[r²SCAN+rVV10 shifted to the HSE06 gap] rhombohedral Na4Ho3TmSe8 [R-3m, no. 166]: refractive index at 589 nm (across c) = 2.58, refractive index at 589 nm (along c) = 2.40
[r²SCAN shifted to the HSE06 gap] triclinic Na6(AsF6)F6 [P-1, no. 2]: refractive index at 589 nm (at 43° from c) = 1.34, refractive index at 589 nm (at 44° from b) = 1.36, refractive index at 589 nm (at 46° from a) = 2.00
[r²SCAN shifted to the HSE06 gap] orthorhombic silicon dioxide [Ama2, no. 40]: refractive index at 589 nm (along a) = 1.45, refractive index at 589 nm (along b) = 1.45, refractive index at 589 nm (along c) = 1.46 [experiment: SiO2 (quartz, P3121): refractive index = 1.46 (single crystal, at 4300 nm, in the basal plane), refractive index = 1.474 (at 4000 nm, along c, 295 K)]
[r²SCAN shifted to the HSE06 gap] monoclinic CuGeF6 [P21/c, no. 14]: refractive index at 589 nm (at 15° from a) = 1.46, refractive index at 589 nm (along b) = 1.50, refractive index at 589 nm (at 20° from c) = 1.50
[r²SCAN shifted to the HSE06 gap] BaZrWO6 [P-31c]: refractive index at 589 nm (across c) = 2.04, refractive index at 589 nm (along c) = 1.97
[r²SCAN shifted to the HSE06 gap] monoclinic Li2GeSe3 [Cc, no. 9]: refractive index at 589 nm (at 6° from a) = 2.46, refractive index at 589 nm (along b) = 2.54, refractive index at 589 nm (nearly perpendicular to the ab plane) = 2.66
[r²SCAN shifted to the HSE06 gap] triclinic AgSiF6 [P-1, no. 2]: refractive index at 589 nm (at 29° from b) = 1.45, refractive index at 589 nm (at 27° from c) = 1.67, refractive index at 589 nm (at 34° from a) = 1.71
[r²SCAN+rVV10 shifted to the HSE06 gap] triclinic C24H26Cd2N4O10 [P-1, no. 2]: refractive index at 589 nm (at 42° from c) = 1.56, refractive index at 589 nm (at 38° from a) = 1.84, refractive index at 589 nm (at 21° from b) = 1.95
[r²SCAN+rVV10 shifted to the HSE06 gap] monoclinic K2Cd2TeSe2 [C2/m, no. 12]: refractive index at 589 nm (along b) = 2.29, refractive index at 589 nm (at 24° from c) = 2.36, refractive index at 589 nm (at 57° from a) = 2.85
[r²SCAN+U shifted to the HSE06 gap] trigonal Rb2MoF6 [P-3m1, no. 164]: refractive index at 589 nm (across c) = 1.59, refractive index at 589 nm (along c) = 1.56
[r²SCAN+U shifted to the HSE06 gap] monoclinic Sr3Co2TaO9 [C2, no. 5]: refractive index at 589 nm (at 29° from a) = 1.84, refractive index at 589 nm (along b) = 2.90, refractive index at 589 nm (at 30° from c) = 3.19
[r²SCAN+U shifted to the HSE06 gap] tetragonal NaNiGaF6 [P42nm, no. 102]: refractive index at 589 nm (across c) = 1.46, refractive index at 589 nm (along c) = 1.48